First-principles data

With r2SCAN+DMFT at 600 K with a fixed double counting, we obtain for Zr6Ti12O [R-3m] a magnetic-ion contribution to the states at the poorer edge of the DMFT gap (0 if there is no gap or a wide band sets it) of 0.00 %.
With PBEsol+DMFT at 600 K with J = 0.48 eV and a fixed double counting, we obtain for Mn2SiC [P63/mmc] (j: 0.48, double counting: fixed, bands: pbesol, kelvin: 600) a magnetic-ion contribution to the states at the poorer edge of the DMFT gap (0 if there is no gap or a wide band sets it) of 0.00 %.